[PBEsol+SOC] Sr2PdAuAs2 (P-6m2): Drude plasma frequency in the a direction = 4.4 eV, Drude plasma energy ħω_p in the c direction = 0.34 eV
[PBEsol+SOC] Hf-Au compound HfAu (#129): free-carrier plasma frequency = 4.3 eV, square root of the mean-square Fermi velocity = 0.50 ×10⁶ m/s, D(EF) including both spins = 0.53 per eV per atom, electron-phonon interaction constant λel-ph = 0.26, electron-phonon coupling parameter for transport = 0.30, phonon energy at 50% of the integrated transport EPC strength λtr = 11 meV
[PBEsol+SOC] Pt-Cu-Al compound Pt2CuAl (#123): free-carrier plasma frequency = 3.9 eV, square root of the mean-square Fermi velocity = 0.64 ×10⁶ m/s, D(EF) including both spins = 0.19 per eV per atom, electron-phonon interaction constant λel-ph = 0.17, electron-phonon coupling parameter for transport = 0.18, phonon energy at 50% of the integrated transport EPC strength λtr = 10 meV
[DFT (PBEsol)] eta carbide (Fe2C): majority-spin plasma energy = 3.4 eV, Fermi-level DOS of majority-spin electrons = 0.20 per eV per atom, EPC constant λ (majority spin) = 0.30, transport EPC parameter in the majority spin channel = 0.32, ħω_p (minority spin) = 3.2 eV, minority-spin DOS at EF = 0.58 per eV per atom
[r2SCAN meta-GGA] Y-Ni-Ga compound YNiGa2 (#63): free-carrier plasma frequency = 4.0 eV, square root of the mean-square Fermi velocity = 0.55 ×10⁶ m/s, ħω_ln = 15 meV, ħω̄_2 = 17 meV, Eliashberg function moment 2∫ω α²F(ω) dω = 87 meV², energy below which phonons contribute 50% of the EPC constant λ = 15 meV
[r2SCAN meta-GGA] Nd-Ir compound Nd5Ir2 (#15): free-carrier plasma frequency = 2.1 eV, square root of the mean-square Fermi velocity = 0.23 ×10⁶ m/s, ħω_ln = 7.0 meV, ħω̄_2 = 8.8 meV, Eliashberg function moment 2∫ω α²F(ω) dω = 59 meV², energy below which phonons contribute 50% of the EPC constant λ = 7.2 meV
[r2SCAN meta-GGA] Sc2SiS (#63): free-carrier plasma frequency = 3.0 eV, square root of the mean-square Fermi velocity = 0.38 ×10⁶ m/s, D(EF) including both spins = 0.43 per eV per atom, electron-phonon interaction constant λel-ph = 0.31, electron-phonon coupling parameter for transport = 0.33, phonon energy at 50% of the integrated transport EPC strength λtr = 23 meV
[r2SCAN meta-GGA] barium aluminum germanide (BaAl2Ge2) (#139): free-carrier plasma frequency = 2.1 eV, square root of the mean-square Fermi velocity = 0.44 ×10⁶ m/s, ħω_ln = 13 meV, ħω̄_2 = 20 meV, Eliashberg function moment 2∫ω α²F(ω) dω = 130 meV², energy below which phonons contribute 50% of the EPC constant λ = 14 meV
[r2SCAN meta-GGA] hafnium titanium nitride (HfTi2N3) (#71): Drude plasma frequency in the a direction = 6.9 eV, ωp (E ∥ b) = 7.8 eV, Drude plasma energy ħω_p in the c direction = 6.2 eV
[r2SCAN meta-GGA] zirconium nitride (Zr6N5) (#12): free-carrier plasma frequency = 3.8 eV, square root of the mean-square Fermi velocity = 0.45 ×10⁶ m/s, ħω_ln = 31 meV, ħω̄_2 = 40 meV, Eliashberg function moment 2∫ω α²F(ω) dω = 910 meV², energy below which phonons contribute 50% of the EPC constant λ = 27 meV
[r2SCAN meta-GGA] titanium vanadium silicide (Ti2VSi6) (#21): Drude plasma frequency in the a direction = 4.3 eV, ωp (E ∥ b) = 4.4 eV, Drude plasma energy ħω_p in the c direction = 3.8 eV
[r2SCAN meta-GGA] Ti-Ta-Ir compound TiTa5Ir2 (#115): free-carrier plasma frequency = 3.9 eV, square root of the mean-square Fermi velocity = 0.42 ×10⁶ m/s, D(EF) including both spins = 0.55 per eV per atom, electron-phonon interaction constant λel-ph = 0.35, electron-phonon coupling parameter for transport = 0.38, phonon energy at 50% of the integrated transport EPC strength λtr = 17 meV